First-principles data

r²SCAN + spin-orbit coupling predicts that CsCuC2 (P4_2/mmc) has a VB spin splitting of 0.00 meV, a valence-band spin-splitting strength αv of 0.00 eV Å, an energy separation of the spin-split conduction bands of 0.00 meV and a conduction-band spin-splitting constant α of 0.00 eV Å.
r²SCAN + spin-orbit coupling predicts that MgZnGe2O6 (C2/c) has a VB spin splitting of 0.00 meV, a valence-band spin-splitting strength αv of 0.00 eV Å, an energy separation of the spin-split conduction bands of 0.00 meV and a conduction-band spin-splitting constant α of 0.00 eV Å.
r²SCAN + spin-orbit coupling gives TlPbTeI (R3m) a VB spin splitting of 110 meV, a valence-band spin-splitting strength αv of 1.6 eV Å, an energy separation of the spin-split conduction bands of 530 meV and a conduction-band spin-splitting constant α of 3.0 eV Å.
r²SCAN + spin-orbit coupling gives Ra2ThO4 (Pbam) a VB spin splitting of 0.00 meV, a valence-band spin-splitting strength αv of 0.00 eV Å, an energy separation of the spin-split conduction bands of 0.00 meV and a conduction-band spin-splitting constant α of 0.00 eV Å.
r²SCAN + spin-orbit coupling gives TlGeCl3 (P2_1/m) a VB spin splitting of 0.00 meV, a valence-band spin-splitting strength αv of 0.00 eV Å, an energy separation of the spin-split conduction bands of 0.00 meV and a conduction-band spin-splitting constant α of 0.00 eV Å.
r²SCAN + spin-orbit coupling gives Fr2Cd2Te3 (C2/m) a VB spin splitting of 0.00 meV, a valence-band spin-splitting strength αv of 0.00 eV Å, an energy separation of the spin-split conduction bands of 0.00 meV and a conduction-band spin-splitting constant α of 0.00 eV Å.
r²SCAN + spin-orbit coupling gives BaCaZnTe3 (Cmcm) a VB spin splitting of 0.00 meV, a valence-band spin-splitting strength αv of 0.00 eV Å, an energy separation of the spin-split conduction bands of 0.00 meV and a conduction-band spin-splitting constant α of 0.00 eV Å.
r²SCAN + spin-orbit coupling predicts that Al2MoO6 (P4_2/mnm) has a VB spin splitting of 0.00 meV, a valence-band spin-splitting strength αv of 0.00 eV Å, an energy separation of the spin-split conduction bands of 0.00 meV and a conduction-band spin-splitting constant α of 0.00 eV Å.
r²SCAN + spin-orbit coupling gives Na3TlCl6 (C2) a VB spin splitting of 0.00 meV and an energy separation of the spin-split conduction bands of 0.00 meV.
r²SCAN + spin-orbit coupling predicts that anatase hafnia (I4_1/amd) has a VB spin splitting of 0.00 meV, a valence-band spin-splitting strength αv of 0.00 eV Å, an energy separation of the spin-split conduction bands of 0.00 meV and a conduction-band spin-splitting constant α of 0.00 eV Å.
r²SCAN + spin-orbit coupling predicts that Sr2Zn7F18 (P-1) has a VB spin splitting of 0.00 meV, a valence-band spin-splitting strength αv of 0.00 eV Å, an energy separation of the spin-split conduction bands of 0.00 meV and a conduction-band spin-splitting constant α of 0.00 eV Å.
r²SCAN + spin-orbit coupling predicts that lanthanum trifluoride (P-3c1) has a VB spin splitting of 0.00 meV, a valence-band spin-splitting strength αv of 0.00 eV Å, an energy separation of the spin-split conduction bands of 0.00 meV and a conduction-band spin-splitting constant α of 0.00 eV Å.